CeFeGe3 in I4mm, +2% uniaxial strain along [001] by CHGNet 0.3.0 (machine-learned potential) (remark: without LO-TO splitting) → highest optical phonon frequency at Γ 234 cm-1
Rb2NaTa3O9 in P-3m1 by r²SCAN+D3(BJ)-ATM → ΔEf -2.87 eV per atom
MoRu3P2 in Pmc21 by r2SCAN → elastic shear modulus 124 GPa, Young's modulus 323 GPa, Poisson ratio (ν) 0.30, volumetric mass density 9.61 g/cm3, bulk modulus (K) 270 GPa, universal anisotropy index A^U 0.34
FeSi2 in Cmce, holes by r²SCAN+SOC (remark: The undoped crystal's own electrons and holes change the coefficient by 10 μV/K or more up to 10¹⁹ per cm³ at 900 K, and the second set's often at heavier doping and lower temperature too. Those values hang on the gap, and on giving electrons and holes the same relaxation time. HSE06 gives these bands a gap of 1.60 eV) → (S²σ/τ)_max at room temperature subject to abs(S) ≥ 100 μV/K 9.8 ×10¹⁰ W/(m K² s)
aluminum phosphide/In0.0625Al0.5625Ga0.375P heterostructure, (001) orientation, at the in-plane lattice constant of Al0.5625Ga0.4375P by HSE06+SOC → conduction band lineup (second layer measured from the first layer) 0.266 eV, valence band lineup (first layer measured from the second layer) -0.302 eV, calculated Eg(first layer) 2.231 eV, calculated Eg(second layer) 2.194 eV
C8H2CdCl2O4 in P2_1/c by r²SCAN+rVV10 → electron band mass 5.30 m_0
Ca2Ir2InSn3 in Cm by r2SCAN → closest Ir–Sn contact distance 2.71 angstrom, closest Ir–In contact distance 2.77 angstrom, closest Ca–Ir contact distance 3.01 angstrom
CuNiTeO6 in P4_2nm by r²SCAN+U → splitting between the top valence band and the next same-spin band 0.00 eV
cuprous oxide (110)/cubic cadmium sulfide (110) stack by r²SCAN+rVV10 → shortest nearest-neighbor distance across the interface 2.15 angstrom
Li8NbO6 in P-1 by r2SCAN → electron band mass 11.00 m_0
HfSnS3 in Pnma by r²SCAN+rVV10 → elastic shear modulus 21 GPa, Young's modulus 53 GPa
WRhPt6 in I4/mmm by r2SCAN → Vzz(W) -5.18 ×10²¹ V/m², η of the EFG at W 0.00, Vzz(Rh) -3.36 ×10²¹ V/m², η of the EFG at Rh 0.00
Na4Sc3VSe8 in R-3m by r2SCAN → ΔEf -1.66 eV per atom
Mn3Cu in Pm-3m by rMS-RPBEl (remark: doubtful: the run may have ended in a false, metastable or unconverged electronic or spin state) → DOS near EF (about ±0.2 eV) 1.110 states/eV per atom, ⟨vF⟩ 2.808 10⁵ m/s, spin polarization near EF 43.17 %, largest atomic spin magnetic moment 0.746 μ_B
radium(111)/Cu2HgSiS4(010) interface by r²SCAN+rVV10 with HSE06 band edges (remark: this method failed a lab check: a barrier's change between two metals on one substrate) → electron barrier height 0.98 eV, hole barrier height 0.66 eV
hafnium(0001) coating on fluorite-type thorium dioxide (110) by r²SCAN+rVV10 (remark: this method failed a lab check: a work of adhesion's change between two substrates) → interfacial work of separation 1.61 J/m^2, work of adhesion (capped at twice the metal surface energy) 1.61 J/m^2, equilibrium contact angle 105 degrees